[r2SCAN] RuLiF6 [R-3, No. 148], at 300 K: a-axis κph within one 100 nm crystallite = 1.5 W/mK, b-axis lattice thermal conductivity of a single 100 nm grain = 1.5 W/mK, intragrain lattice thermal conductivity along c for a grain size of 100 nm = 1.6 W/mK
[r2SCAN] Gd2W3O12 [C2/c], at 600 K: a-axis κph within one 100 nm crystallite = 1.2 W/mK, b-axis lattice thermal conductivity of a single 100 nm grain = 1.2 W/mK, intragrain lattice thermal conductivity along c for a grain size of 100 nm = 1.1 W/mK
[r2SCAN] BaSr2MgSi2O8 [P-3m1], at 300 K: a-axis κph within one 100 nm crystallite = 2.3 W/mK, b-axis lattice thermal conductivity of a single 100 nm grain = 2.3 W/mK, intragrain lattice thermal conductivity along c for a grain size of 100 nm = 2.6 W/mK
[r²SCAN+rVV10] Ba2Ca2BiPO [I4mm], at 300 K: a-axis κph within one 100 nm crystallite = 2.4 W/mK, b-axis lattice thermal conductivity of a single 100 nm grain = 2.4 W/mK, intragrain lattice thermal conductivity along c for a grain size of 100 nm = 0.74 W/mK
[r²SCAN+rVV10] SnKSb [P6_3mc, No. 186], at 300 K: a-axis κph within one 100 nm crystallite = 1.7 W/mK, b-axis lattice thermal conductivity of a single 100 nm grain = 1.7 W/mK, intragrain lattice thermal conductivity along c for a grain size of 100 nm = 1.2 W/mK
[r2SCAN] Al3LiCs2F12 [R-3m, No. 166], at 300 K: a-axis κph within one 100 nm crystallite = 2.3 W/mK, b-axis lattice thermal conductivity of a single 100 nm grain = 2.3 W/mK, intragrain lattice thermal conductivity along c for a grain size of 100 nm = 0.83 W/mK
[r²SCAN+rVV10] ZrNiBa2S5 [Cmc2_1, No. 36], at 300 K: a-axis κph within one 100 nm crystallite = 2.9 W/mK, b-axis lattice thermal conductivity of a single 100 nm grain = 0.68 W/mK, intragrain lattice thermal conductivity along c for a grain size of 100 nm = 0.88 W/mK
[r²SCAN+U] CoNiSrF6 [P-31c, No. 163], at 300 K: a-axis κph within one 100 nm crystallite = 3.1 W/mK, b-axis lattice thermal conductivity of a single 100 nm grain = 3.1 W/mK, intragrain lattice thermal conductivity along c for a grain size of 100 nm = 2.6 W/mK
[r2SCAN] titanium pyroarsenate [C2/c, No. 15], at 600 K: a-axis κph within one 100 nm crystallite = 3.0 W/mK, b-axis lattice thermal conductivity of a single 100 nm grain = 2.5 W/mK, intragrain lattice thermal conductivity along c for a grain size of 100 nm = 3.1 W/mK
[r2SCAN] chalcopyrite ZnSnN2 [I-42d], at 300 K: a-axis κph within one 100 nm crystallite = 19 W/mK, b-axis lattice thermal conductivity of a single 100 nm grain = 19 W/mK, intragrain lattice thermal conductivity along c for a grain size of 100 nm = 19 W/mK
[r²SCAN+rVV10] bismuth telluride [R3m, No. 160], at 300 K: a-axis κph within one 100 nm crystallite = 1.4 W/mK, b-axis lattice thermal conductivity of a single 100 nm grain = 1.4 W/mK, intragrain lattice thermal conductivity along c for a grain size of 100 nm = 0.31 W/mK
[r2SCAN] ZnSnAsP [R3m], at 300 K: a-axis κph within one 100 nm crystallite = 9.2 W/mK, b-axis lattice thermal conductivity of a single 100 nm grain = 9.2 W/mK, intragrain lattice thermal conductivity along c for a grain size of 100 nm = 3.9 W/mK
[r²SCAN+U] ScCrO3 [Pnma], at 300 K: a-axis κph within one 100 nm crystallite = 4.8 W/mK, b-axis lattice thermal conductivity of a single 100 nm grain = 4.2 W/mK, intragrain lattice thermal conductivity along c for a grain size of 100 nm = 4.3 W/mK
[r²SCAN+U] Ti2MnBa3O9 [P6_3mc, No. 186], at 600 K: a-axis κph within one 100 nm crystallite = 2.2 W/mK, b-axis lattice thermal conductivity of a single 100 nm grain = 2.2 W/mK, intragrain lattice thermal conductivity along c for a grain size of 100 nm = 2.3 W/mK
[r2SCAN] RuSrTeO6 [P312, No. 149], at 300 K: a-axis κph within one 100 nm crystallite = 4.3 W/mK, b-axis lattice thermal conductivity of a single 100 nm grain = 4.3 W/mK, intragrain lattice thermal conductivity along c for a grain size of 100 nm = 2.1 W/mK
[r²SCAN+U] MnSbO4 [Cmmm, No. 65], at 300 K: a-axis κph within one 100 nm crystallite = 17 W/mK, b-axis lattice thermal conductivity of a single 100 nm grain = 6.5 W/mK, intragrain lattice thermal conductivity along c for a grain size of 100 nm = 41 W/mK
[r2SCAN] Ca2Mg(PO4)2·2H2O [P-1], at 300 K: a-axis κph within one 100 nm crystallite = 3.6 W/mK, b-axis lattice thermal conductivity of a single 100 nm grain = 3.5 W/mK, intragrain lattice thermal conductivity along c for a grain size of 100 nm = 2.6 W/mK
[r2SCAN] Nb2MgS4 [Pnnm, No. 58], at 300 K: a-axis κph within one 100 nm crystallite = 10 W/mK, b-axis lattice thermal conductivity of a single 100 nm grain = 2.7 W/mK, intragrain lattice thermal conductivity along c for a grain size of 100 nm = 13 W/mK
[r2SCAN] BeCd3O4 [Pmn2_1, No. 31], at 600 K: a-axis κph within one 100 nm crystallite = 1.9 W/mK, b-axis lattice thermal conductivity of a single 100 nm grain = 1.5 W/mK, intragrain lattice thermal conductivity along c for a grain size of 100 nm = 2.3 W/mK
[r²SCAN+U] SnMnZnO4 [P4_122, No. 91], at 300 K: a-axis κph within one 100 nm crystallite = 3.3 W/mK, b-axis lattice thermal conductivity of a single 100 nm grain = 3.3 W/mK, intragrain lattice thermal conductivity along c for a grain size of 100 nm = 3.7 W/mK
[r2SCAN] Bi2Co2NbSc [Pmn2_1, No. 31], at 600 K: a-axis κph within one 100 nm crystallite = 3.8 W/mK, b-axis lattice thermal conductivity of a single 100 nm grain = 3.3 W/mK, intragrain lattice thermal conductivity along c for a grain size of 100 nm = 4.2 W/mK
[r²SCAN+U] CoSbAsO6 [P-31c], at 300 K: a-axis κph within one 100 nm crystallite = 8.4 W/mK, b-axis lattice thermal conductivity of a single 100 nm grain = 8.4 W/mK, intragrain lattice thermal conductivity along c for a grain size of 100 nm = 4.9 W/mK
[r2SCAN] MoDyO4F [P2_1/c, No. 14], at 300 K: a-axis κph within one 100 nm crystallite = 1.9 W/mK, b-axis lattice thermal conductivity of a single 100 nm grain = 1.6 W/mK, intragrain lattice thermal conductivity along c for a grain size of 100 nm = 2.3 W/mK
[r²SCAN+U] Ni(VO)2(PO4)2 [P21/c], at 600 K: a-axis κph within one 100 nm crystallite = 2.6 W/mK, b-axis lattice thermal conductivity of a single 100 nm grain = 2.6 W/mK, intragrain lattice thermal conductivity along c for a grain size of 100 nm = 2.2 W/mK